Computed values

DFT (PBEsol) predicts that Ag₃S₂Te₂V (Cmm2) (remark: doubtful) has a me* of 1.38 m_0.